At the r2SCAN level, TaMnFeCo in F$\bar{4}$3m, no. 216 shows a real part of the dielectric function at 633 nm of 10 and an Im(ε) at 633 nm of 26.

At the r2SCAN level, TiVAl6 in P4/mmm shows a real part of the dielectric function at 633 nm of 3.7 and an Im(ε) at 633 nm of 21.